DFT results

formula & space group & system & expt. & theory & remark & result \\
\hline
(1 1 0)-oriented monoclinic lanthanum diphosphide surface & Cc & outermost layer half a layer of P, subsurface 2 P, from the bulk band edges & - & HSE06 hybrid DFT & - & surface ionization potential 5.05 eV \\
AgP3O9 & C2221 & at 300 K & - & r2SCAN meta-GGA & - & κ$_L$ 1.7 W/m-K; κ$_L$ (isotopically pure) 1.7 W/m-K; lattice thermal conductivity κ$_L$ for 100 nm grains 1.4 W/m-K; thermal diffusivity of the lattice 0.77 mm²/s; volumetric heat capacity at constant volume 2.19 MJ/(m³ K) \\
tetragonal Ga$_2$SeO$_6$ & P4$_2$/mnm & - & - & r2SCAN shifted to the HSE06 gap & - & refractive index perpendicular to the c axis at 589 nm 2.03; n$_c$(589 nm) 2.09 \\
hexagonal CuPd$_3$SrB & P6/mmm & - & - & r2SCAN meta-GGA & - & C$_{abs}$/V of a small sphere in water (400–700 nm) 19 μm²/μm³; C$_{abs}$/V of a small sphere in water (700–1350 nm) 6.5 μm²/μm³ \\
monoclinic AmB$_2$F$_8$ & C2/m & - & - & r2SCAN meta-GGA & - & E(VB) − E(VB−1) in the spin channel of the valence-band maximum 0.00 eV \\
orthorhombic BaCu$_2$Ge$_3$O$_9$·H$_2$O & Cmcm & - & - & r2SCAN meta-GGA & - & distance to the convex hull 0.0 meV per atom; E$_{coh}$ per atom 4.70 eV/atom; D$_{calc}$ 5.10 g/cm^3 \\
Li3As & P63/mmc & - & - & r2SCAN + SOC & The undoped crystal's own electrons and holes change the coefficient by 10 μV/K or more up to 10¹⁸ per cm³ at 900 K, and the second set's often at heavier doping and lower temperature too. Those values hang on the gap, and on giving electrons and holes the same relaxation time. r2SCAN usually makes a gap too narrow. HSE06 gives these bands a gap of 1.08 eV & σ/τ at zero doping and T = 600 K 0.00042 ×10¹⁸ per Ω m s; σ/τ at zero doping and T = 900 K 0.018 ×10¹⁸ per Ω m s \\
trigonal BeBaSbH & P3m1 & - & - & DFT (PBEsol) & - & elastic constant C$_{13}$ 27.61 GPa; elastic constant C$_{33}$ 77.42 GPa; elastic constant C$_{44}$ 42.41 GPa; ν$_H$ 0.191; polycrystalline longitudinal elastic wave velocity v$_l$ 4.339 km/s; isotropic aggregate V$_S$ 2.682 km/s \\
FeWO4 & P-1 & - & FeWO4 (P2/c): formation enthalpy -1.9951 eV/atom (298 K) & HSE06 hybrid DFT & - & enthalpy of formation -2.01 eV/atom \\
hexagonal magnesium carbodiimide & P6$_3$/mmc & for T = 600 K & - & r2SCAN meta-GGA & - & volumetric heat capacity at constant volume 3.14 MJ/(m³ K) \\
orthorhombic Sn$_7$Mn$_2$Sr$_3$ & Cmmm & - & - & r2SCAN meta-GGA & - & average Bader charge of Sr 1.37 e; average Bader charge of Mn 0.25 e; average Bader charge of Sn -0.66 e \\
orthorhombic SnPdGd & Pnma & - & - & r2SCAN meta-GGA & - & partial DOS of Gd 5d states at E$_F$ per eV and Gd atom 0.61; partial DOS of Gd 4f states at E$_F$ per eV and Gd atom 0.042; partial DOS of Pd 4d states at E$_F$ per eV and Pd atom 0.24; partial DOS of Sn 5s states at E$_F$ per eV and Sn atom 0.027; partial DOS of Sn 5p states at E$_F$ per eV and Sn atom 0.50 \\
YScCr2O6 & R3 & - & - & r2SCAN+U & without LO-TO splitting & highest phonon wavenumber at q = 0 (without LO–TO splitting) 693 cm⁻¹ \\
(0 0 1)-oriented orthorhombic ZnSc$_2$N surface & Cmcm & - & - & r2SCAN meta-GGA & - & specific surface energy 1.48 J/m^2 \\
rhombohedral SnCd$_3$Hg$_3$TlSb$_3$Se$_{12}$ & R3 & - & - & HSE06 hybrid DFT & - & theoretical bandgap energy 2.34 eV \\
HgIn$_2$GeAs$_4$ & I$\bar{4}$2m, #121 & - & - & HSEsol & - & net magnetic moment μ 0.00 μ_B/atom \\
HfTiRh6 & P4/mmm & - & - & r2SCAN meta-GGA & - & shear modulus G 129 GPa; Young's modulus (Y) 329 GPa; Poisson's coefficient ν 0.28; D$_{calc}$ 12.1 g/cm^3; incompressibility K 246 GPa; universal anisotropy index A^U 0.54 \\
tetragonal MgAg$_2$SiTe$_4$ & I$\bar{4}$2m & - & - & r2SCAN meta-GGA & - & lowest Γ-point phonon frequency excluding acoustic modes (imaginary reported as negative) 34.41 cm⁻¹ \\
monoclinic Ga$_2$Te$_2$S & Cc & for T = 300 K & - & r2SCAN+rVV10 & - & frequency at which the normalised accumulated lattice thermal conductivity for 100 nm crystallites reaches 50% 35 cm⁻¹; frequency at which the normalised accumulated lattice thermal conductivity for 100 nm crystallites reaches 90% 93 cm⁻¹ \\
(10$\bar{1}$0)-oriented hexagonal titanium silicocarbide surface & P6$_3$/mmc & outermost layer half a layer of TiSi, subsurface TiC & - & r2SCAN meta-GGA & - & outward relaxation of surface Ti atoms relative to the slab center -0.20 Å; outward relaxation of surface Si atoms relative to the slab center -0.19 Å \\
hexagonal Au$_3$Pd$_2$Y$_3$ & P$\bar{6}$2m & - & - & r2SCAN meta-GGA & - & N(E$_F$) with SOC 0.62 per eV per atom \\
SrYAuSe3 & P21/m & - & - & r2SCAN+rVV10 shifted to the HSE06 gap & - & theoretical optical absorption onset relative to E$_g$ 0.03 eV; direct-transition absorption onset at α = 10 × 10⁴ cm⁻¹ 2.98 eV; α$_{direct}$ at λ = 589 nm 5.7 per μm; ideal solar cell efficiency for a 0.5 μm thick absorber with direct absorption only 24.0 % \\
B20 nickel monosilicide & - & - & - & r2SCAN meta-GGA & - & Tc with μ* = 0.10 0.00 K; Tc with μ* = 0.16 0.00 K \\
orthorhombic Al$_2$PtIr & Cmme & - & - & HSE06 hybrid DFT & doubtful: it includes the strain energy of another functional's geometry & enthalpy of formation -1.02 eV/atom \\
Al5InP2As4 & P3m1 & - & - & SCAN & - & directionally averaged hole effective mass (harmonic mean) 0.300 m_0 \\
orthorhombic SnGa$_2$S$_4$ & Cccm & - & - & r2SCAN meta-GGA & - & Sn 5s electron count per atom (filled states) 1.9; centroid of the occupied Sn 5s PDOS (E$_{VBM}$ = 0) -5.32 eV; Sn 5p electron count per atom (filled states) 1.4; Ga 4s electron count per atom (filled states) 0.9; centroid of the occupied Ga 4s PDOS (E$_{VBM}$ = 0) -7.65 eV; Ga 4p electron count per atom (filled states) 1.7 \\
Ra2Cu(PO4)2 & C2/m & - & - & HSE06 hybrid DFT & - & highest Cu on-site moment magnitude within atom-centered spheres 0.76 Bohr magnetons \\
Te2O3F2 & P-1 & interstitial O & - & r2SCAN+rVV10 with HSE06 band edges & - & (2+/0) CTL above the VBM 1.47 eV; (2+/0) CTL below the CBM 3.19 eV \\
Sr2MgSb2 & Cmc21 & - & - & r2SCAN meta-GGA & - & lowest Γ-point phonon frequency excluding acoustic modes (imaginary reported as negative) 60.37 cm⁻¹ \\
tetragonal TaTi$_2$O$_6$ & P4$_2$/mnm & - & - & r2SCAN meta-GGA & - & V/N 11.0 Å3/atom \\
monoclinic PuAg$_3$I$_2$F$_6$ & C2/m & - & - & r2SCAN+U & - & electric field gradient V$_{zz}$ at I 22.3 ×10²¹ V/m²; I quadrupolar asymmetry parameter η$_Q$ 0.74; I NQCC (absolute value) 372 MHz; highest I NQR frequency 103 MHz \\
triclinic C$_{28}$H$_{28}$N$_2$O$_4$ & P$\bar{1}$ & - & - & r2SCAN+rVV10 shifted to the HSE06 gap & - & refractive index n (λ → ∞) 1.87; optical dielectric constant 3.48; refractive index at 589 nm 1.96; long-wavelength refractive-index anisotropy 0.596; birefringence at 589 nm 0.744; constringence 11 \\